DFT results

According to HSE06, FeCo2Pt [P4/mmm] has a D(E) averaged from about 0.4 eV below to about 0.4 eV above EF of 0.310 states/eV per atom, a spin polarisation near the Fermi level of -51.48 % and a largest local spin magnetic moment μ_spin of 3.414 μ_B.
According to r²SCAN, amorphous ZrO2 covered by crystalline NbW, with 4.5 O/nm² at the interface (remark: a learned potential made the glass) has a separated-electrode WF of 5.191 eV and an unrelaxed work of adhesion of 3.566 J m⁻².
According to r²SCAN, hafnium silicon selenide [#129] has a resistivity ρ at 300 K of 15.0 μΩ cm.
According to HSE06, the praseodymium zinc manganese oxide Pr2ZnMnO6 [#12] (remark: 4f moments left out) has a size of the largest magnetic moment inside any manganese atomic sphere of 2.62 μ_B.
At the r²SCAN level, intermetallic Cu3Au8Al2 [#12] shows an interband part of Im ε(ω) at a photon energy of 0.5 eV of 124, an interband part of Im ε(ω) at a photon energy of 0.75 eV of 73, an interband part of Im ε(ω) at a photon energy of 1 eV of 48, an interband part of Im ε(ω) at a photon energy of 1.25 eV of 31, an interband part of Im ε(ω) at a photon energy of 1.5 eV of 22 and an interband part of Im ε(ω) at a photon energy of 2 eV of 14.
At the r²SCAN level, Mn5GeB2 [#140] shows a ρ of 7.15 g/cc, an energy above the convex hull of competing phases of 53 meV atom⁻¹, a cohesive energy of 4.31 eV/atom and a N(EF) of 0.57 per eV per atom.
According to r2SCAN+D4, the (311) cubic calcium fluoride surface (thickness t = 6.5 Å) has an E_vac − E_VBM of 8.36 eV. In the lab, CaF2 (Fm-3m) shows a surface ionisation energy of 11.96 eV (printed as work function, Fermi energy plus half the gap).
According to r2SCAN+rVV10, C4H6F4O2 [#14] has an energy above the ground-state hull of 243 meV atom⁻¹, a cohesive energy of 4.33 eV/atom and a ρ of 2.00 g/cc.